Calculated properties

crystal, symmetry, theory, width of the hyperbolic region [eV], average interband contribution to Im(ε) in the 800–2500 nm range
La4Pd3Si, "Pmm2, No. 25", DFT (r2SCAN), 0.00, 32
La5ZnSe4, "I4/mmm, No. 139", r2SCAN+rVV10, 0.00, 25
Mg2Ni2Ge, "Immm, No. 71", DFT (r2SCAN), 0.00, 30
CeNi2Al3, "P6/mmm, No. 191", DFT (r2SCAN), 0.00, 36